Calculated properties

Zn2Hg3MgO6 in No. 156 by rVV10 => unit cell volume (12 atoms) 179.9 Å³, volume per atom 14.99 Å³
HgPb3Sn2Te6 in C2/m by PET-OMAD-S (machine-learned potential) => unit cell volume 755.8 Å³, number of formula units Z 2, volume per atom 31.49 Å³